{"compound": "NbNiSe5", "space_group": "Cmcm", "method": "r²SCAN+rVV10", "average interband ε₂ between 800 and 2500 nm": 22}
{"compound": "orthorhombic La3Ni2Ag2Si4", "space_group": "Immm, No. 71", "method": "r2SCAN meta-GGA", "average interband ε₂ between 800 and 2500 nm": 27}
{"compound": "Rh2SiBi", "space_group": "Pmc21", "method": "r2SCAN meta-GGA", "average interband ε₂ between 800 and 2500 nm": 25}
{"compound": "tetragonal Y3Rh2B2N3", "space_group": "I4/mmm, No. 139", "method": "r2SCAN meta-GGA", "average interband ε₂ between 800 and 2500 nm": 16}
{"compound": "trigonal ZrRh2In2", "space_group": "P-3m1, No. 164", "method": "r2SCAN meta-GGA", "average interband ε₂ between 800 and 2500 nm": 23}
{"compound": "tetragonal FeRhIr2", "space_group": "P4/mmm, No. 123", "method": "r2SCAN meta-GGA", "average interband ε₂ between 800 and 2500 nm": 92}
{"compound": "Ta2V3Cr", "space_group": "R-3m", "method": "r2SCAN meta-GGA", "average interband ε₂ between 800 and 2500 nm": 40}
{"compound": "tetragonal Ta4CoAl", "space_group": "P4/mcc, No. 124", "method": "r2SCAN meta-GGA", "average interband ε₂ between 800 and 2500 nm": 39}
{"compound": "hexagonal Ti4AgGaC2", "space_group": "P6_3/mmc, No. 194", "method": "r2SCAN meta-GGA", "average interband ε₂ between 800 and 2500 nm": 36}
{"compound": "hexagonal NbTe2", "space_group": "P6_3/mmc, No. 194", "method": "r²SCAN+rVV10", "average interband ε₂ between 800 and 2500 nm": 7.8}
{"compound": "monoclinic Mg2AlSi", "space_group": "P2_1/m, No. 11", "method": "r2SCAN meta-GGA", "average interband ε₂ between 800 and 2500 nm": 32}
{"compound": "orthorhombic BaCaCuGe3", "space_group": "Fmmm, No. 69", "method": "r2SCAN meta-GGA", "average interband ε₂ between 800 and 2500 nm": 14}
{"compound": "Hf2Ru3Ga2", "space_group": "C2/m", "method": "r2SCAN meta-GGA", "average interband ε₂ between 800 and 2500 nm": 21}
{"compound": "1T-VSeS", "method": "r²SCAN+rVV10", "average interband ε₂ between 800 and 2500 nm": 20}
{"compound": "tetragonal TbZn12", "space_group": "I4/mmm, No. 139", "method": "r2SCAN meta-GGA", "average interband ε₂ between 800 and 2500 nm": 42}
{"compound": "tetragonal SrAu2Sn2", "space_group": "I4/mmm, No. 139", "method": "r2SCAN meta-GGA", "average interband ε₂ between 800 and 2500 nm": 15}
{"compound": "orthorhombic Ca2AgSi3", "space_group": "Fmmm, No. 69", "method": "r2SCAN meta-GGA", "average interband ε₂ between 800 and 2500 nm": 14}
{"compound": "rock-salt SnAs", "method": "r2SCAN meta-GGA", "average interband ε₂ between 800 and 2500 nm": 5.3}
{"compound": "orthorhombic TiAlGe", "space_group": "Cmcm, No. 63", "method": "r2SCAN meta-GGA", "average interband ε₂ between 800 and 2500 nm": 24}
{"compound": "orthorhombic Ca2Zn3Al5", "space_group": "Ibam, No. 72", "method": "r2SCAN meta-GGA", "average interband ε₂ between 800 and 2500 nm": 21}
{"compound": "monoclinic NbPtSe4", "space_group": "Cm, No. 8", "method": "r²SCAN+rVV10", "average interband ε₂ between 800 and 2500 nm": 15}
{"compound": "monoclinic PdIr3Se8", "space_group": "C2/m, No. 12", "method": "r²SCAN+rVV10", "average interband ε₂ between 800 and 2500 nm": 31}
{"compound": "SrAlGe3", "space_group": "I4mm", "method": "r2SCAN meta-GGA", "average interband ε₂ between 800 and 2500 nm": 25}
{"compound": "orthorhombic Ca2Pd2Bi", "space_group": "Immm, No. 71", "method": "r2SCAN meta-GGA", "average interband ε₂ between 800 and 2500 nm": 13}